GaAlTe3 (space group Cc, monoclinic) / HSE06 + spin-orbit coupling / undoped Seebeck coefficient at 600 K: -363 uV/K / undoped Seebeck coefficient at 900 K: -303 uV/K
HgCd2SeS2 (space group Cmc21, orthorhombic) / r2SCAN + spin-orbit coupling (remark: The undoped crystal's own electrons and holes change the coefficient by 10 μV/K or more up to 10¹⁸ per cm³ at 900 K, and the second set's often at heavier doping and lower temperature too. Those values hang on the gap, and on giving electrons and holes the same relaxation time. r2SCAN usually makes a gap too narrow. HSE06 gives these bands a gap of 1.34 eV) / undoped a-axis Seebeck coefficient at 600 K: -559 uV/K / undoped a-axis Seebeck coefficient at 900 K: -371 uV/K / Seebeck coefficient along b at zero doping and T = 600 K: -560 uV/K / Seebeck coefficient along b at zero doping and T = 900 K: -366 uV/K / undoped thermopower at 600 K with ∇T along c: -593 uV/K / undoped thermopower at 900 K with ∇T along c: -383 uV/K
In7AlAs8 (space group F-43m, cubic) / HSE06 + spin-orbit coupling / undoped Seebeck coefficient at 600 K: -409 uV/K / undoped Seebeck coefficient at 900 K: -262 uV/K
AgCd2GaO4 (space group I-42m, tetragonal) / r2SCAN + spin-orbit coupling (remark: The undoped crystal's own electrons and holes change the coefficient by 10 μV/K or more up to 10²⁰ per cm³ at 300 K, up to 10²¹ at 600 K and up to 10²¹ at 900 K, and the second set's often at heavier doping and lower temperature too. Those values, of which some even have their sign reversed, hang on the overlap, and on giving electrons and holes the same relaxation time. r2SCAN can close a real gap. HSE06 gives these bands a gap of 1.07 eV) / undoped a-axis Seebeck coefficient at 300 K: -34 uV/K / undoped a-axis Seebeck coefficient at 600 K: -43 uV/K / undoped a-axis Seebeck coefficient at 900 K: -53 uV/K / undoped thermopower at 300 K with ∇T along c: -74 uV/K / undoped thermopower at 600 K with ∇T along c: -82 uV/K / undoped thermopower at 900 K with ∇T along c: -89 uV/K